Q: What does r²SCAN give for Sr2MoOS3 (P-1)?
A: The volume of the conventional unit cell (56 atoms) is 1256 Å³.

Task: estimate the PBEsol result for HfTi2Si3 (Cmmm).
Answer: unit-cell volume (Z = 2) 181.2 Å³